When the yttrium cadmium bismuth oxide YCd2BiO6 [#146] is calculated with r²SCAN+rVV10, the unit cell volume (hexagonal axes, Z = 3) is 412.9 Å³.

When the tantalum ruthenium silicide TaRu5Si4 [#123] is calculated with BEEF-vdW, the unit cell volume (10 atoms) is 133.2 Å³.